Calculated properties

Li4InI5 (I4/m)
functional: r²SCAN+rVV10
net magnetic moment: 0.00 μB/formula unit

NbCo4In (F-43m)
functional: r2SCAN
net magnetic moment: 6.07 μB/formula unit

EuAu2Si2 (I4/mmm)
functional: r2SCAN
net magnetic moment: 0.00 μB/formula unit

RuPt6Ni (P4/mmm)
functional: HSE12s
remark: another spin order may be lower
net magnetic moment: 6.90 μB/formula unit

ThAg2 (P6/mmm)
functional: r²SCAN+rVV10
net magnetic moment: 0.00 μB/formula unit

Hf2CrSi2 (C2/m)
functional: r2SCAN
net magnetic moment: 0.00 μB/formula unit

Sr2MnReO6 (P21/c)
functional: r²SCAN+U
net magnetic moment: 4.0 μB/formula unit

V4Mn (I4/m)
functional: r2SCAN
remark: the magnetic order is undecided
net magnetic moment: 0.83 μB/formula unit

KNa2Ni3O6 (Cm)
functional: r²SCAN+U
net magnetic moment: 0.00 μB/formula unit

Zr6MoPb2 (P-62m)
functional: PBE
net magnetic moment: 0.00 μB/formula unit